Computed values

- orthorhombic Y3NTe3 (Imm2): r2SCAN+rVV10 unit cell volume (14 atoms) 437.8 Å³, volume per atom 31.27 Å³
- trigonal SnPF (P3m1): PBE+D3(BJ) unit cell volume (3 atoms) 60.77 Å³, volume per atom 20.26 Å³
- trigonal CoAl (cobalt aluminide) (P3m1): PET-OMat-S (machine-learned potential) volume of the unit cell (Z = 3) 76.26 Å³, volume per atom 12.71 Å³
- tetragonal TaRu3AlZn (I4/mmm): r2SCAN+SOC unit-cell volume 340.5 Å³, number of atoms in the cell 24